First-principles data

compound & space group & functional & result \\
\hline
trigonal HgS7SeZn7 & No. 156 & DFT (r2SCAN) & volume of the unit cell 329.8 Å³; number of formula units Z 1 \\
orthorhombic FS2Y & No. 65 & r2SCAN+rVV10 & unit cell volume 186.7 Å³; number of formula units Z 2 \\
CaPbTi2O6 & Pmm2 & hybrid DFT (HSE06) & cell volume (10 atoms) 131.3 Å³; volume per atom 13.13 Å³ \\
trigonal Au2BiIn2 & No. 164 & DFT (r2SCAN) & unit cell volume (Z = 1) 125.8 Å³; volume per atom 25.15 Å³ \\
MnFe2Ga3 & Cmmm & DFT-PBEsol & unit cell volume (Z = 2) 173.5 Å³ \\
In2SeS & R3m & PBE+D3(BJ) & unit cell volume (hexagonal axes) 330.0 Å³; number of atoms in the cell 12 \\
TaRh & P21/m & hybrid DFT (HSE06) & cell volume (Z = 2) 62.90 Å³ \\
hexagonal B6HfZr2 & No. 191 & DFT (r2SCAN) & cell volume 91.35 Å³; number of formula units Z 1 \\
tetragonal Al2O6PbSr & No. 123 & revTPSS & unit-cell volume (Z = 1) 108.2 Å³; volume per atom 10.82 Å³ \\
Ca2Ni2Ga3 & C2/m & DFT (r2SCAN) & conventional cell volume 255.1 Å³; number of atoms in the cell 14 \\
kesterite AgCuS4SnZn & - & BEEF-vdW & unit cell volume 359.1 Å³; number of formula units Z 2; volume per atom 22.44 Å³ \\
rhombohedral C3TiV5 & No. 146 & hybrid DFT (HSE06) & cell volume (hexagonal axes) 292.9 Å³; number of atoms in the cell 27 \\
trigonal Be31O32Zn & No. 156 & DFT (r2SCAN) & unit cell volume 448.0 Å³; number of atoms in the cell 64 \\
orthorhombic ordered Ba0.5Sr0.5RuO3 & No. 44 & DFT (LDA) & unit cell volume 237.8 Å³; number of atoms in the cell 20 \\
tetragonal BLiN2Zn & No. 119 & DFT (LDA) & unit cell volume (Z = 2) 116.2 Å³ \\
Zn2NBr & Pna21 & DFT (r2SCAN) & cell volume V (Z = 4) 288.6 Å³ \\